PtBa2O3 (Immm), valence-band holes by r2SCAN + SOC (remark: The undoped crystal's own electrons and holes change the coefficient by 10 μV/K or more up to 10¹⁸ per cm³ at 300 K, up to 10²⁰ at 600 K and up to 10²⁰ at 900 K, and the second set's often at heavier doping and lower temperature too. Those values, of which some even have their sign reversed, hang on the gap, and on giving electrons and holes the same relaxation time. r2SCAN usually makes a gap too narrow. HSE06 gives these bands a gap of 1.71 eV) => highest power factor over relaxation time (300 K) 12 ×10¹⁰ W/(m K² s), highest power factor over relaxation time (600 K) 29 ×10¹⁰ W/(m K² s), highest power factor over relaxation time (900 K) 40 ×10¹⁰ W/(m K² s)
Zr3S4Se2 (P3m1) by r2SCAN+rVV10 => volume 24 Å³/atom
Hf3ScAs4 (I4/mmm) by r2SCAN => states at the Fermi level per eV per atom of its element (Sc 3d) 0.48, states at the Fermi level per eV per atom of its element (Hf 5d) 0.62, states at the Fermi level per eV per atom of its element (As 4s) 0.007, states at the Fermi level per eV per atom of its element (As 4p) 0.093
PtIrRuV (Pmmm) by r2SCAN => field gradient Vzz (V) -0.97 ×10²¹ V/m², field gradient's asymmetry (V) 0.45, quadrupole coupling size (V) 1.22 MHz, highest NQR line (V) 0.257 MHz, field gradient Vzz (Ru) -2.81 ×10²¹ V/m², field gradient's asymmetry (Ru) 0.52
Mg3V2Al18 (Fd-3m) by r2SCAN => bulk modulus 94 GPa
CuPt3 (R-3m) by r2SCAN => states at Fermi level with spin-orbit coupling 1.08 per eV per atom, cohesive energy with spin-orbit coupling 4.92 eV/atom
Al4NiZnO8 (F-43m) by r2SCAN+U => highest vibration at Γ, without the longitudinal shift 782 cm⁻¹, share of the strongest infrared line in the strength of all 32 %, strength of the strongest infrared line 3203 km/mol per formula unit, strength per volume of all the infrared lines 76.02 km/mol per Å³, frequency of the strongest infrared line 488 cm⁻¹
SnCu3 (Cmcm) by r2SCAN => density 9.15 g/cm³, energy above competing phases 30 meV/atom, cohesive energy 3.71 eV/atom, states at Fermi level 0.23 per eV per atom [experimental value: SnCu3 (orthorhombic Cu3Ti type, Pmmn): density = 8.9 g/cm³]
nickel monophosphide (Pbca) by r2SCAN + SOC (remark: The undoped crystal's own electrons and holes change the coefficient by 10 μV/K or more up to 10²¹ per cm³ at 300 K, up to 10²¹ at 600 K and up to 10²¹ at 900 K, and the second set's often at heavier doping and lower temperature too. Those values, of which some even have their sign reversed, hang on the overlap, and on giving electrons and holes the same relaxation time. r2SCAN can close a real gap. HSE06 gives these bands no gap) => undoped Seebeck coefficient (a, 300 K) -21 μV/K, undoped Seebeck coefficient (a, 600 K) -39 μV/K, undoped Seebeck coefficient (a, 900 K) -53 μV/K, undoped Seebeck coefficient (b, 300 K) -1 μV/K, undoped Seebeck coefficient (b, 600 K) 2 μV/K, undoped Seebeck coefficient (b, 900 K) 8 μV/K
Cu3GeSe2S2 (Fmm2) by r2SCAN => interband ε2 (3 eV) 4.2, interband ε2 (5 eV) 6.9
aluminum selenide (Cc), selenium on the aluminum site (Se_{Al}), site 4a at 0.03 0.25 0.5 by HSE06 => transition level above valence band (-1/-2) 2.08 eV, transition level below conduction band (-1/-2) 0.89 eV, transition level above valence band (-2/-3) 2.26 eV, transition level below conduction band (-2/-3) 0.71 eV
C12H12FNO3 (P-1) by r2SCAN+rVV10 => electron mass (at 12° from a) 2.4 m_e, electron mass (at 10° from b) 5.4 m_e, electron mass (at 3° from the normal to the ab plane) 44 m_e
MoCrTe4 (P1) by r2SCAN+rVV10 => mean Bader charge (Cr) 0.92 e, mean Bader charge (Mo) 0.75 e, mean Bader charge (Te) -0.42 e
Ir7Co (Fm-3m) by TM => magnetic moment 0.4 μB/atom
MnGeSe3 (P21/m), at 300 K by r2SCAN+rVV10 (remark: metallic, and in good metals electrons carry most of the heat; the lattice part leaves out scattering by electrons, so may be too high) => lattice thermal conductivity 2.5 W/(m K), isotopically pure lattice thermal conductivity 2.5 W/(m K), lattice thermal conductivity in 100 nm grains 1.9 W/(m K), lattice thermal diffusivity 1.4 mm²/s, isochoric heat capacity 1.82 MJ/(m³ K), heat capacity weighted anharmonic linewidth percent of frequency 2.1
Al3Be2BS8 (P-4) by HSE06 => calculated band gap 3.7 eV
AmNaCs2Cl6 (Fm-3m) by r2SCAN+rVV10 => nearest neighbours (Am–Cl) 2.69 Å, nearest neighbours (Na–Cl) 2.70 Å, nearest neighbours (Cs–Cl) 3.81 Å
IrNa3O4 (Cmmm) by r2SCAN => gap slope with pressure -17.2 meV/GPa, calculated gap slope with log volume 1.46 eV, calculated least direct gap slope with log volume 0.89 eV, log moment slope with log volume 0.11, hydrostatic bulk modulus 84.5 GPa
Ge2ON2 (Cmc21), N on O's site, in equilibrium with the phases into which the crystal would decompose by r2SCAN with HSE06 band edges => formation energy with Fermi level in mid gap 2.16 eV
MgF2(110) (P42/mnm)/GeTe(11-20) (R3m) heterojunction by r2SCAN+rVV10 with HSE06 band edges => valence offset (film less substrate) -6.55 eV, conduction offset (film less substrate) 2.37 eV
SrAl4O7(100) (C2/c) on a GeO2(100) (P42/mnm) substrate by r2SCAN+rVV10 => work of separation 1.02 J/m², shortest distance across 1.81 Å, interface dipole -2.45 eV
Al2BaGe2 (001) (I4/mmm), top layer half a layer of Ba, then Ge by r2SCAN => outer atoms move out from slab middle (Ba) -0.55 Å
KTe3O6F (0001) (R-3), top layer K, then 3 O, from the bulk band edges by r2SCAN => surface electron affinity 1.3 eV
ZnSrC2O6 (R-3), sulfur substituting for oxygen (S_{O}), 4.17% S by GW (G₀W₀@PBEsol) => calculated widest gap near the Fermi level 6.048 eV, calculated gap between filled and empty levels 6.048 eV
TiSrTeO6 (P312) by r2SCAN => energy above hull 0.0 meV/atom, cohesive energy 5.32 eV/atom, density 4.76 g/cm³, formation energy with spin-orbit coupling -2.448 eV/atom
InRh8Sb2 (Immm) by r2SCAN => states at the Fermi level per eV per atom of its element (Rh 4d) 0.86, states at the Fermi level per eV per atom of its element (In 5s) 0.080, states at the Fermi level per eV per atom of its element (In 5p) 0.12, states at the Fermi level per eV per atom of its element (Sb 5s) 0.030, states at the Fermi level per eV per atom of its element (Sb 5p) 0.26
Cu2BaSb2 (C2/m) by r2SCAN => electrons per atom (filled shells, Ba 5p) 6.0, band centre from the Fermi level (filled shells, Ba 5p) -13.88 eV, electrons per atom (filled shells, Cu 3d) 9.8, band centre from the Fermi level (filled shells, Cu 3d) -3.21 eV, electrons per atom (filled shells, Sb 5s) 1.8, band centre from the Fermi level (filled shells, Sb 5s) -9.61 eV
WScBiO6 (P-31c) by r2SCAN shifted to the HSE06 gap + SOC => calculated onset above band gap 0.68 eV, onset of direct absorption at 10 per μm 3.45 eV, direct absorption at 589 nm 0.00 per μm, efficiency of an ideal solar cell 0.5 μm thick by direct absorption 4.5 %
La3As2Cl (Immm) by r2SCAN with the coupling to phonons => Sommerfeld coefficient γ in r2SCAN, with any correction for spin-orbit coupling 8.55 mJ/(mol K²)
ordered In0.75Al0.25Sb (P-43m), silicon substituting for aluminum (Si_{Al}) by HSE06 => transition level above valence band (+1/0) 0.84 eV, transition level below conduction band (+1/0) 0.00 eV
Y2GeNbN5 (Cmc21), valence-band holes by HSE06 + SOC => Seebeck coefficient at 600 K (doping 1e+18 per cm³) 582 μV/K, Seebeck coefficient at 600 K (doping 1e+19 per cm³) 386 μV/K, Seebeck coefficient at 600 K (doping 1e+20 per cm³) 204 μV/K, Seebeck coefficient at 600 K (doping 1e+21 per cm³) 84 μV/K
Nb4Sr5O15 (P-3c1) by r2SCAN => isochoric specific heat at 298 K 0.454 J/(g K)